DFT results

## AlGa2NAs2 (Imm2), +2.25% [100] uniaxial strain
r²SCAN results
longest distance from Al to its first shell of neighbours: 2.046 Å
mean transverse strain: -0.605 %